According to r2SCAN meta-GGA, BaCaSiO4 (space group P2_1/m) has a magnitude of the Ca quadrupole coupling constant of 1.91 MHz, a highest NQR transition frequency for Ca of 0.373 MHz, an electric field gradient V_zz at Si of 0.92 ×10²¹ V/m² and an asymmetry parameter η of the Si EFG tensor of 0.74. At the r2SCAN meta-GGA level, La2TaS6 (space group P21/c) shows a magnitude of the Ta quadrupole coupling constant of 1064 MHz and a highest NQR transition frequency for Ta of 224 MHz. At the r2SCAN meta-GGA level, KNaAgPS4 (space group I-4) shows a magnitude of the Na quadrupole coupling constant of 3.20 MHz, a highest NQR transition frequency for Na of 1.60 MHz, an electric field gradient V_zz at Ag of 8.83 ×10²¹ V/m², an asymmetry parameter η of the Ag EFG tensor of 0.00, an electric field gradient V_zz at P of 0.50 ×10²¹ V/m² and an asymmetry parameter η of the P EFG tensor of 0.00. At the r2SCAN meta-GGA level, Ca2Ir4Ga3Ge (space group P-4m2) shows a magnitude of the Ge quadrupole coupling constant of 8.98 MHz and a highest NQR transition frequency for Ge of 1.50 MHz. At the r2SCAN+rVV10 level, Tl2ThBr4Cl2 (space group C2/m) shows a magnitude of the Cl quadrupole coupling constant of 1.40 MHz and a highest NQR transition frequency for Cl of 0.783 MHz. At the r2SCAN+rVV10 level, TlCdAsTe3 (space group P2_1/m) shows a magnitude of the As quadrupole coupling constant of 47.2 MHz and a highest NQR transition frequency for As of 25.1 MHz. According to r2SCAN+rVV10, AuInZrTe3 (space group P2_1/m) has a magnitude of the Zr quadrupole coupling constant of 16.0 MHz and a highest NQR transition frequency for Zr of 4.78 MHz. According to r2SCAN meta-GGA, Ba3BiSc2O9 (space group P-3m1) has a magnitude of the Sc quadrupole coupling constant of 0.414 MHz and a highest NQR transition frequency for Sc of 0.089 MHz. According to r2SCAN+rVV10, NaScSnBr6 (space group P-31c) has a magnitude of the Br quadrupole coupling constant of 137 MHz and a highest NQR transition frequency for Br of 73.1 MHz. At the r2SCAN+U+rVV10 level, TlCaMnCl6 (space group P-3) shows a magnitude of the Mn quadrupole coupling constant of 18.4 MHz and a highest NQR transition frequency for Mn of 5.51 MHz. According to r2SCAN+rVV10, BaPtSb (space group P-6m2) has a magnitude of the Sb quadrupole coupling constant of 184 MHz and a highest NQR transition frequency for Sb of 55.3 MHz. According to r2SCAN meta-GGA, CuCrZrS4 (space group Imma) has a magnitude of the Cr quadrupole coupling constant of 4.48 MHz, a highest NQR transition frequency for Cr of 2.39 MHz, an electric field gradient V_zz at Zr of 1.54 ×10²¹ V/m², an asymmetry parameter η of the Zr EFG tensor of 0.45, a magnitude of the Zr quadrupole coupling constant of 6.55 MHz and a highest NQR transition frequency for Zr of 1.90 MHz. According to r2SCAN meta-GGA, ScMn2Pd8 (space group C2/m) has a magnitude of the Mn quadrupole coupling constant of 11.5 MHz and a highest NQR transition frequency for Mn of 3.39 MHz. At the r2SCAN meta-GGA level, BaPd3As (space group P4/nmm) shows a magnitude of the As quadrupole coupling constant of 18.5 MHz and a highest NQR transition frequency for As of 9.25 MHz. According to r2SCAN+rVV10, Na2TaCl6 (space group P2_1/c) has a magnitude of the Ta quadrupole coupling constant of 1758 MHz and a highest NQR transition frequency for Ta of 372 MHz. According to r2SCAN+rVV10, Cs2CoSe2 (space group Ibam) has a magnitude of the Co quadrupole coupling constant of 20.7 MHz, a highest NQR transition frequency for Co of 4.23 MHz, an electric field gradient V_zz at Se of -8.69 ×10²¹ V/m² and an asymmetry parameter η of the Se EFG tensor of 0.05. At the r2SCAN meta-GGA level, Ca4AgZn2 (space group I4/mmm) shows a magnitude of the Ca quadrupole coupling constant of 2.19 MHz, a highest NQR transition frequency for Ca of 0.469 MHz and an asymmetry parameter η of the Ag EFG tensor of 0.00. According to r2SCAN+rVV10, C12H7BrN2O2S (space group P-1) has a magnitude of the Br quadrupole coupling constant of 599 MHz and a highest NQR transition frequency for Br of 300 MHz. According to r2SCAN meta-GGA, YbBO2(OH) (space group P2_1/c) has a magnitude of the B quadrupole coupling constant of 2.49 MHz and a highest NQR transition frequency for B of 1.27 MHz. At the r2SCAN meta-GGA level, Ba2PdPt4Ga3 (space group P-4m2) shows a magnitude of the Pd quadrupole coupling constant of 13.9 MHz and a highest NQR transition frequency for Pd of 4.16 MHz. According to r2SCAN+rVV10, Ba2SbCl (space group Pnma) has a magnitude of the Cl quadrupole coupling constant of 2.57 MHz and a highest NQR transition frequency for Cl of 1.34 MHz. According to r2SCAN meta-GGA, BaNi5As2 (space group Immm) has a magnitude of the As quadrupole coupling constant of 50.5 MHz and a highest NQR transition frequency for As of 26.8 MHz. At the r2SCAN meta-GGA level, Na2In2B2P4O16(OH)2 (space group P21/c) shows a magnitude of the In quadrupole coupling constant of 21.3 MHz, a highest NQR transition frequency for In of 3.25 MHz, an electric field gradient V_zz at H of 4.07 ×10²¹ V/m², an asymmetry parameter η of the H EFG tensor of 0.12, a magnitude of the H quadrupole coupling constant of 0.281 MHz and a highest NQR transition frequency for H of 0.219 MHz. At the r2SCAN+rVV10 level, C14H14BrNO5 (space group P21) shows a magnitude of the Br quadrupole coupling constant of 554 MHz and a highest NQR transition frequency for Br of 277 MHz. At the r2SCAN+rVV10 level, C14H10Br2HgN4S2 (space group C2/c) shows a magnitude of the Br quadrupole coupling constant of 303 MHz and a highest NQR transition frequency for Br of 152 MHz. According to r2SCAN+rVV10, Cs2CuBr7 (space group I4/mmm) has a magnitude of the Cu quadrupole coupling constant of 45.2 MHz and a highest NQR transition frequency for Cu of 22.6 MHz. At the r2SCAN meta-GGA level, LaRu2Sn2B (space group P4/mmm) shows a magnitude of the B quadrupole coupling constant of 1.82 MHz and a highest NQR transition frequency for B of 0.909 MHz. According to r2SCAN meta-GGA, HfZrP (space group Pnma) has a magnitude of the Zr quadrupole coupling constant of 6.23 MHz, a highest NQR transition frequency for Zr of 1.69 MHz, an electric field gradient V_zz at P of 2.58 ×10²¹ V/m² and an asymmetry parameter η of the P EFG tensor of 0.38. At the r2SCAN+rVV10 level, RbBCl3 (space group Pnnm) shows a magnitude of the B quadrupole coupling constant of 2.46 MHz and a highest NQR transition frequency for B of 1.23 MHz. According to r2SCAN meta-GGA, KLi2BO3 (space group Pnma) has a magnitude of the Li quadrupole coupling constant of 0.223 MHz, a highest NQR transition frequency for Li of 0.127 MHz, an electric field gradient V_zz at B of 2.63 ×10²¹ V/m², an asymmetry parameter η of the B EFG tensor of 0.14, a magnitude of the B quadrupole coupling constant of 2.58 MHz and a highest NQR transition frequency for B of 1.30 MHz. According to r2SCAN+U+rVV10, CoCrI6 (space group C2/c) has a magnitude of the Cr quadrupole coupling constant of 0.559 MHz and a highest NQR transition frequency for Cr of 0.291 MHz. At the r2SCAN meta-GGA level, ScZrPt6 (space group P4/mmm) shows a magnitude of the Zr quadrupole coupling constant of 1.34 MHz and a highest NQR transition frequency for Zr of 0.401 MHz.